Calculated properties

Task: estimate the r²SCAN result for m-Li2ZrO3.
Answer: net magnetic moment 0.00 μB/atom

Q: What does r²SCAN give for La21V8C12Bi7 (Fm-3m)?
A: The net magnetic moment is 0.00 μB/atom.

Q: What does r²SCAN give for ZnIn2SiAs4 (I-42m)?
A: The net magnetic moment is 0.00 μB/atom.

Q: What does r²SCAN give for LiLa2YTa2O8F4 (P-1)?
A: The net magnetic moment is 0.00 μB/atom.